Simulation summary

formula  symmetry  system  functional  remark  result
SrZn2Bi2  P-3m1  -  r2SCAN+rVV10  -  DOS at EF with SOC 0.06 per eV per atom
Y2RhAuGa4  Amm2  -  r2SCAN meta-GGA  -  DOS at EF with SOC 0.37 per eV per atom
Y4PdPtAl2  Pmm2  superlattice period 1 + 1  PET-OMat-S (machine-learned potential)  -  isotropic shear modulus μ (Hill approximation) 17.55 GPa; Hill-averaged Young's modulus 48.60 GPa; ν_VRH 0.385; vL (polycrystal) 3.878 km s⁻¹; transverse acoustic velocity vT in polycrystalline form 1.679 km s⁻¹; θD^el 196.6 K
BaCu2O4  I41/a  electrons  HSE06 + spin-orbit coupling  The electrons are so heavy that they may hop rather than move in bands, which the calculation assumes  thermopower at 900 K for a doping level of 1e+18 cm⁻³ -884 uV/K; thermopower at 900 K for a doping level of 1e+19 cm⁻³ -686 uV/K; thermopower at 900 K for a doping level of 1e+20 cm⁻³ -488 uV/K; thermopower at 900 K for a doping level of 1e+21 cm⁻³ -288 uV/K
YBi3S4Se2  Pm  -  HSE06+D3(BJ)  -  conduction-band effective mass 0.29 m₀
TiIrP  F-43m  -  HSE06 hybrid DFT  -  computed direct band gap 2.16 eV; bandgap calculated with spin–orbit coupling (SOC) 1.70 eV
monoclinic Ga2O3  -  Pt_Ga, Wyckoff position 4i (0.34, 0, 0.19)  HSE06 hybrid DFT  further charges may be stable  no-phonon line energy for hole trapping by the defect in charge state 0 3.48 eV; reorganization energy for hole capture by the q = 0 defect 1.53 eV; ⟨ħω⟩ (h⁺ capture, initial q = 0) 58 meV; S (Huang–Rhys, lower bound) for h⁺ capture at q = 0 26.5; classical barrier ΔEb for non-radiative hole capture in the 0 charge state 0.62 eV; Eem (radiative h⁺ capture, initial charge 0) 1.95 eV
CoCl3  R-3  sheet, 1-layer  HSE06+BSE  -  EB of the lowest-lying direct exciton 1.891 eV; energy of the first bright exciton 2.393 eV